Calculated properties

Q: What does harmonic phonons in HSE06 (as a correction to r²SCAN's) give for rhombohedral lithium tantalum niobium oxide (Li₄TaNb₃O₁₂) (space group R3)?
A: The HSE06 rms displacement of Li along one axis at 298 K is 0.124 Å and the Li phonon band center from HSE06 is 320 cm-1.